First-principles data

Within r²SCAN+U, barium copper palladium fluoride (BaCuPdF$_6$) (C2, monoclinic) is found to have a theoretical least direct gap of 2.31 eV.

barium lanthanum rhenium nitride (BaLaReN$_4$) (P2$_1$/m, monoclinic) was studied in HSE06, where its theoretical least direct gap equals 3.28 eV, its theoretical band gap with spin-orbit coupling equals 3.26 eV and its theoretical least direct gap with spin-orbit coupling equals 3.28 eV.